tetragonal SrCuBiSb (space group P4/nmm, tetragonal) by r2SCAN+rVV10 => electric field gradient V_zz at Sr 0.52 ×10²¹ V/m², strontium electric field gradient (EFG) asymmetry parameter 0.00, magnitude of the Sr quadrupole coupling constant 3.82 MHz, frequency of the uppermost Sr NQR line 0.637 MHz, electric field gradient V_zz at Cu -0.40 ×10²¹ V/m², copper electric field gradient (EFG) asymmetry parameter 0.00
Sc4SiTeSe2 (space group P2/m) by r2SCAN => electric field gradient V_zz at Si -0.39 ×10²¹ V/m², silicon electric field gradient (EFG) asymmetry parameter 0.05, electric field gradient V_zz at Te 3.16 ×10²¹ V/m², tellurium electric field gradient (EFG) asymmetry parameter 0.50
monoclinic K3Bi2PuTe6 (space group C2/m, monoclinic) by r2SCAN+rVV10 => electric field gradient V_zz at Bi -3.79 ×10²¹ V/m², bismuth electric field gradient (EFG) asymmetry parameter 0.12, magnitude of the Bi quadrupole coupling constant 38.6 MHz, frequency of the uppermost Bi NQR line 6.43 MHz
triclinic KSbH2Br8 (space group P-1, triclinic) by r2SCAN+rVV10 => electric field gradient V_zz at K -1.46 ×10²¹ V/m², potassium electric field gradient (EFG) asymmetry parameter 0.30, magnitude of the K quadrupole coupling constant 2.13 MHz, frequency of the uppermost K NQR line 1.08 MHz, electric field gradient V_zz at Sb 1.95 ×10²¹ V/m², antimony electric field gradient (EFG) asymmetry parameter 0.55